Na6NpO6 (R-3); r2SCAN+U; magnetization M 0.08 μB/atom
Ti3CrMn4 (P4/mmm, #123); DFT (r2SCAN); magnetization M 0.35 μB/atom
Fe3B4 (Immm, #71); DFT (r2SCAN); magnetization M 0.00 μB/atom
MgMoF8 (P-1, #2); r2SCAN+rVV10; magnetization M 0.00 μB/atom